Compound, Space group, Theory, Remark, Result
nickel molybdenum oxide Ni2Mo3O8, P6_3mc, r2SCAN, doubtful: this method may have relaxed the cell to another structure than the given one; other calculations of this phase find no net moment, magnetic moment 4.00 μB/formula unit
MnTi3O8, P-4m2, r2SCAN, the magnetic order is undecided, total magnetic moment 3.0 μB per formula unit